Formula  Symmetry  Functional  Result
LiBO2  Pmc21, No. 26  HSE06  unit-cell volume (8 atoms) 57.12 Å³
LiCrSn2Se6  P-31m  r2SCAN+rVV10  unit-cell volume (10 atoms) 238.7 Å³; volume per atom 23.87 Å³
AgZnGaTe3  C222, No. 21  r2SCAN+rVV10  unit-cell volume (Z = 4) 707.0 Å³
CaHgO2  R-3m  r2SCANh  unit-cell volume (hexagonal axes, Z = 3) 206.2 Å³